Calculations on YPdPb (P-62m) with r2SCAN yield an imaginary part of the interband dielectric function at 0.5 eV of 21, an imaginary part of the interband dielectric function at 0.75 eV of 24, an imaginary part of the interband dielectric function at 1 eV of 45, an imaginary part of the interband dielectric function at 1.25 eV of 27, an imaginary part of the interband dielectric function at 1.5 eV of 23 and an imaginary part of the interband dielectric function at 2 eV of 19. Calculations on LaYGa2Al2 (P-3m1) with r2SCAN yield an imaginary part of the interband dielectric function at 0.5 eV of 14, an imaginary part of the interband dielectric function at 0.75 eV of 8.8, an imaginary part of the interband dielectric function at 1 eV of 13, an imaginary part of the interband dielectric function at 1.25 eV of 21, an imaginary part of the interband dielectric function at 1.5 eV of 25 and an imaginary part of the interband dielectric function at 2 eV of 11. With r2SCAN, we obtain for Y3Ni4B4N3 (I4/mmm) an imaginary part of the interband dielectric function at 3 eV of 9.1 and an imaginary part of the interband dielectric function at 5 eV of 5.2. With r2SCAN, we obtain for YZrRuIr (F-43m) an imaginary part of the interband dielectric function at 3 eV of 12 and an imaginary part of the interband dielectric function at 5 eV of 12. Calculations on ordered Hf0.5Zr0.5Ag3 (Pmm2) with r2SCAN yield an imaginary part of the interband dielectric function at 0.5 eV of 48, an imaginary part of the interband dielectric function at 0.75 eV of 36, an imaginary part of the interband dielectric function at 1 eV of 30, an imaginary part of the interband dielectric function at 1.25 eV of 22, an imaginary part of the interband dielectric function at 1.5 eV of 20 and an imaginary part of the interband dielectric function at 2 eV of 18. With r2SCAN, we obtain for ZrCo2B2 (P21/m) an imaginary part of the interband dielectric function at 3 eV of 13 and an imaginary part of the interband dielectric function at 5 eV of 9.6. Calculations on Sc5PdZn4 (P4/mmm) with r2SCAN yield an imaginary part of the interband dielectric function at 0.5 eV of 20, an imaginary part of the interband dielectric function at 0.75 eV of 16, an imaginary part of the interband dielectric function at 1 eV of 18, an imaginary part of the interband dielectric function at 1.25 eV of 15, an imaginary part of the interband dielectric function at 1.5 eV of 17 and an imaginary part of the interband dielectric function at 2 eV of 13. Calculations on MoB2 (P63/mmc) with r2SCAN yield an imaginary part of the interband dielectric function at 3 eV of 16 and an imaginary part of the interband dielectric function at 5 eV of 9.8. With r2SCAN, we obtain for Zr3PdPt2In2Ga (Amm2) an imaginary part of the interband dielectric function at 3 eV of 15 and an imaginary part of the interband dielectric function at 5 eV of 11. With r2SCAN, we obtain for NbV2Ga (P4/mmm) an imaginary part of the interband dielectric function at 3 eV of 21 and an imaginary part of the interband dielectric function at 5 eV of 14. With r2SCAN, we obtain for HfCuAl5 (P4/mmm) an imaginary part of the interband dielectric function at 3 eV of 21 and an imaginary part of the interband dielectric function at 5 eV of 8.4. With r2SCAN, we obtain for LaAg2Al5 (Immm) an imaginary part of the interband dielectric function at 0.5 eV of 44, an imaginary part of the interband dielectric function at 0.75 eV of 41, an imaginary part of the interband dielectric function at 1 eV of 40, an imaginary part of the interband dielectric function at 1.25 eV of 32, an imaginary part of the interband dielectric function at 1.5 eV of 33 and an imaginary part of the interband dielectric function at 2 eV of 34. With r2SCAN, we obtain for LaZrIr2Al (I-4m2) an imaginary part of the interband dielectric function at 3 eV of 15 and an imaginary part of the interband dielectric function at 5 eV of 9.0. Calculations on Sc3Hf4Zr (Pmm2) with r2SCAN yield an imaginary part of the interband dielectric function at 0.5 eV of 65, an imaginary part of the interband dielectric function at 0.75 eV of 35, an imaginary part of the interband dielectric function at 1 eV of 26, an imaginary part of the interband dielectric function at 1.25 eV of 20, an imaginary part of the interband dielectric function at 1.5 eV of 19 and an imaginary part of the interband dielectric function at 2 eV of 21. With r2SCAN, we obtain for rock-salt YbS (Fm-3m) an imaginary part of the interband dielectric function at 3 eV of 2.3 and an imaginary part of the interband dielectric function at 5 eV of 4.4. With r2SCAN, we obtain for Ti2Co2Pt2ZnAl (P-4m2) an imaginary part of the interband dielectric function at 3 eV of 21 and an imaginary part of the interband dielectric function at 5 eV of 9.2. With r2SCAN, we obtain for La2Ir2Si2B (C2/m) an imaginary part of the interband dielectric function at 0.5 eV of 42, an imaginary part of the interband dielectric function at 0.75 eV of 28, an imaginary part of the interband dielectric function at 1 eV of 20, an imaginary part of the interband dielectric function at 1.25 eV of 15, an imaginary part of the interband dielectric function at 1.5 eV of 16 and an imaginary part of the interband dielectric function at 2 eV of 14. Calculations on La2ZnSi (Imm2) with r2SCAN yield an imaginary part of the interband dielectric function at 0.5 eV of 27, an imaginary part of the interband dielectric function at 0.75 eV of 41, an imaginary part of the interband dielectric function at 1 eV of 39, an imaginary part of the interband dielectric function at 1.25 eV of 33, an imaginary part of the interband dielectric function at 1.5 eV of 30 and an imaginary part of the interband dielectric function at 2 eV of 25. With r2SCAN, we obtain for BaMgZn2Al2 (P-3m1) an imaginary part of the interband dielectric function at 0.5 eV of 44, an imaginary part of the interband dielectric function at 0.75 eV of 28, an imaginary part of the interband dielectric function at 1 eV of 15, an imaginary part of the interband dielectric function at 1.25 eV of 15, an imaginary part of the interband dielectric function at 1.5 eV of 26 and an imaginary part of the interband dielectric function at 2 eV of 35. Calculations on Fe6Al2B (Fm-3m) with r2SCAN yield an imaginary part of the interband dielectric function at 3 eV of 13 and an imaginary part of the interband dielectric function at 5 eV of 5.8. With r2SCAN, we obtain for AuSn2 (Pnnm) an imaginary part of the interband dielectric function at 3 eV of 15 and an imaginary part of the interband dielectric function at 5 eV of 3.4. Calculations on Ca2Pt4AgSb3 (P-4m2) with r2SCAN yield an imaginary part of the interband dielectric function at 3 eV of 11 and an imaginary part of the interband dielectric function at 5 eV of 6.4. Calculations on YRhAu2 (I4/mmm) with r2SCAN yield an imaginary part of the interband dielectric function at 0.5 eV of 27, an imaginary part of the interband dielectric function at 0.75 eV of 26, an imaginary part of the interband dielectric function at 1 eV of 24, an imaginary part of the interband dielectric function at 1.25 eV of 22, an imaginary part of the interband dielectric function at 1.5 eV of 26 and an imaginary part of the interband dielectric function at 2 eV of 25. Calculations on PdPt2Te4 (C2/m) with r2SCAN yield an imaginary part of the interband dielectric function at 3 eV of 7.8 and an imaginary part of the interband dielectric function at 5 eV of 8.3.